When TiNbTe$_4$ (P2/m) is calculated with r2SCAN+rVV10, the unit cell volume is 167.5 Å³ and the number of formula units Z is 1.

When MgY2Te4 (R-3m) is calculated with PET-MAD-S 1.6+D3(BJ) (machine-learned potential), the unit cell volume (hexagonal axes, Z = 3) is 671.9 Å³.

When HfMoO$_5$ (Pm) is calculated with PET-MAD-S 1.6 (machine-learned potential), the unit cell volume (7 atoms) is 94.45 Å³.

When LiBaBr$_3$ (P6$_3$/m) is calculated with HSEsol, the unit cell volume (Z = 2) is 268.1 Å³.

We ran GGA-PBEsol on ZrTaSi$_2$ (Pmmm) and found that its unit cell volume is 65.74 Å³ and its number of atoms in the cell is 4.

When aluminum nitride (AlN) (P$\bar{6}$m2) is calculated with r2SCAN+rVV10, the unit cell volume is 47.26 Å³ and the number of formula units Z is 2.

We ran GFN1-xTB (tight binding) on Ge3Si (P-4m2) and found that its unit cell volume is 94.88 Å³ and its number of atoms in the cell is 4.

When Ti$_4$Ag$_3$Au$_3$ (Cmmm) is calculated with GGA-PBEsol, the unit cell volume is 330.5 Å³ and the number of formula units Z is 2.

We ran r2SCAN meta-GGA on Ga2CO (R3m) and found that its unit cell volume (hexagonal axes, 12 atoms) is 148.0 Å³.

When Ni$_3$Sb (I4/mmm) is calculated with DFT-LDA, the unit cell volume is 96.96 Å³ and the number of atoms in the cell is 8.

We ran TM on HfRu$_2$Ge (Fm$\bar{3}$m) and found that its unit cell volume is 238.1 Å³ and its number of formula units Z is 4.

We ran HSE06 hybrid DFT on RuCuAl (Fmmm) and found that its unit cell volume (24 atoms) is 321.0 Å³.

We ran SCAN+rVV10 on niobium ditelluride (NbTe$_2$) (P6$_3$/mmc) and found that its unit cell volume is 315.7 Å³ and its number of formula units Z is 4.

When Pb$_3$FeAs$_8$O$_{24}$ (P2/m) is calculated with r2SCAN+U+rVV10, the unit cell volume (36 atoms) is 431.6 Å³.

We ran PET-OMat-S (machine-learned potential) on Fe$_5$MoGe$_2$ (P$\bar{4}$m2) and found that its unit cell volume is 101.1 Å³ and its number of formula units Z is 1.

We ran PET-OMat-S (machine-learned potential) on K$_2$Sb$_2$SSe$_3$ (P1) and found that its unit cell volume is 273.5 Å³ and its number of formula units Z is 1.